DFT results

formula; symmetry; theory; width of hyperbolic range [eV]; mean interband ε2 from 800 to 2500 nm
V-Co-Rh compound VCoRh2; P4/mmm, No. 123; r2SCAN meta-GGA; 0.00; 51
Y-Pd-Cu compound Y3Pd3Cu; Imm2, No. 44; r2SCAN meta-GGA; 0.00; 37
yttrium nickel indium germanide (Y2Ni4InGe3); P-4m2, No. 115; r2SCAN meta-GGA; 0.00; 25
La-Ni-Zn-Ga compound LaNi4ZnGa2; R-3m, No. 166; r2SCAN meta-GGA; 0.00; 43
La2Mg3Ru2; C2/m; r2SCAN meta-GGA; 0.00; 41
Ba-Zn-Ga-Al compound Ba2Zn3GaAl4; P-4m2, No. 115; r2SCAN meta-GGA; 0.00; 22
calcium magnesium platinum antimonide (Ca2MgPt4Sb3); P-4m2, No. 115; r2SCAN meta-GGA; 0.00; 24
Zr-Ti-Fe compound ZrTi3Fe2; P4/mmm, No. 123; r2SCAN meta-GGA; 0.00; 41
La-Co-In compound La6CoIn; C2/m, No. 12; r2SCAN meta-GGA; 0.00; 50
Sc6Rh5; Immm; r2SCAN meta-GGA; 0.00; 45
Sr-Pd-Sn compound Sr3Pd4Sn4; Immm, No. 71; r2SCAN meta-GGA; 0.00; 30
Sc-Ni-In compound Sc3Ni3In; Cmcm, No. 63; r2SCAN meta-GGA; 0.00; 41
Ti6BAs2; P-62m, No. 189; r2SCAN meta-GGA; 0.00; 39
strontium palladium antimonide (SrPdSb); I41md, No. 109; r²SCAN+rVV10; 0.12; 12
hafnium tantalum selenide (Hf2TaSe6); C2/m, No. 12; r²SCAN+rVV10; 0.45; 2.3
La5GeSe4; I4/m; r²SCAN+rVV10; 0.00; 3.0